With r2SCAN, we obtain for tetragonal Cu1 Mg2 Sc3 (No. 123) (remark: metallic, and in good metals electrons carry most of the heat) a bulk over shear modulus of 1.90, a longitudinal sound speed of 5.57 km/s, a transverse sound speed of 3.10 km/s, a mean sound speed of 3.45 km/s, a Debye temperature of 370 K and a minimum lattice thermal conductivity of 0.85 W/(m K).

With r2SCAN, we obtain for monoclinic Li1 Pu1 S4 U2 (No. 10) a nearest neighbours (Li–S) of 2.74 Å, a nearest neighbours (Pu–S) of 2.78 Å and a nearest neighbours (U–S) of 2.79 Å.

With r2SCAN+rVV10 shifted to the HSE06 gap, we obtain for monoclinic Cl16 Ga4 Hg11 P4 (No. 12) a refractive index at 589 nm (along b) of 2.12, a refractive index at 589 nm (at 5° from a) of 2.15 and a refractive index at 589 nm (nearly perpendicular to the ab plane) of 2.70.

With r2SCAN+rVV10 and r2SCAN, we obtain for MgGaAlSe4 (I-4) an elastic constant (C16) of 1.6 GPa.